Q: What does r2SCAN+rVV10 give for Co<sub>3</sub>TlInO<sub>8</sub> [Cm] (remark: another spin order may be lower)?
A: The magnetic moment is 0.99 μB per formula unit.

Task: estimate the r2SCAN+rVV10 result for Sc<sub>2</sub>OsSn [P4/mmm].
Answer: magnetic moment 0.00 μB per formula unit